We ran r2SCAN+rVV10 on ZnInF3 (Cmcm, #63) and found that its exfoliation energy is 26.1 meV Å⁻², its per-atom exfoliation energy is 63 meV/atom, its interlayer binding energy without relaxation of the isolated layer is 35.0 meV Å⁻² and its interlayer binding energy for an energetically more favourable stacking is 31.7 meV Å⁻².

When the As(C)–O(C) complex in C (Fd-3m, #227) is calculated with DFT-HSE06 (remark: As_C–O_C(-1) is lower with its parts further apart), the total magnetic moment in charge state -1 is 0 μB.

We ran PBEsol on HSE06 bands + SOC on GeSi7 (P-43m) (remark: doubtful) and found that its 300 K electron mobility averaged over x, y and z is 1875 cm²/Vs, its electron mobility along the stress direction at 300 K is 1875 cm²/Vs, its μn (⊥ stress, avg., 300 K) is 1875 cm²/Vs, its isotropically averaged hole mobility (T = 300 K) is 766.9 cm²/Vs, its 300 K mobility of holes in the loading direction is 766.9 cm²/Vs and its mean transverse hole mobility μh (⊥ loading axis, T = 300 K) is 766.9 cm²/Vs.

When Y2IrNi3 (R-3m, #166) is calculated with DFT-r2SCAN, the N(E) within ~0.4 eV of EF is 0.784 states/eV per atom.

When Ba4AuIn3 (P4/mmm, #123) is calculated with DFT-r2SCAN, the Ba 5d projected DOS at the Fermi level (states/eV per Ba atom) is 0.58, the Au 5d projected DOS at the Fermi level (states/eV per Au atom) is 0.033, the In 5s projected DOS at the Fermi level (states/eV per In atom) is 0.044 and the In 5p projected DOS at the Fermi level (states/eV per In atom) is 0.63.

When the point defect Al(Mg) in ordered Mg0.5Cd0.5Te (Pmc21, #26) is calculated with DFT-HSE06 (remark: further charges may be stable), the (1+/1-) charge transition level above the VBM is 2.37 eV and the (1+/1-) charge transition level below the CBM is 0.04 eV.

We ran r2SCAN with HSE06 band edges on interstitial Ba in Ba2VN3 (Cmce) (remark: further charges may be stable) and found that its (2+/1+) charge transition level above the VBM is 2.20 eV.

We ran DFT-PBEsol on the neutral point defect Sn(Pb) in PbBi2SnO6 (R-3, #148) (40-atom host supercell, chemical potentials taken from the elemental phases) and found that its formation enthalpy is 0.21 eV.

We ran DFT-HSE06 on the Cd(Ga)–Sn(Ga) complex in wurtzite GaN (P63mc, #186) and found that its total magnetic moment in charge state +1 is 1 μB and its total magnetic moment in charge state 0 is 0 μB.

When the point defect V(Li) in trigonal LiNbO3 is calculated with DFT-HSE06, the (3+/2+) charge transition level above the VBM is 0.67 eV and the (3+/2+) charge transition level below the CBM is 4.45 eV.

When CoAl2Br8 (C2/m) is calculated with r2SCAN+U+rVV10, the Al quadrupolar coupling constant CQ (absolute value) is 5.02 MHz and the highest Al NQR frequency is 1.42 MHz.

When CaLa3Au4 (I4/mmm, #139) is calculated with DFT-r2SCAN, the mean atomic volume is 26.1 Å^3/atom.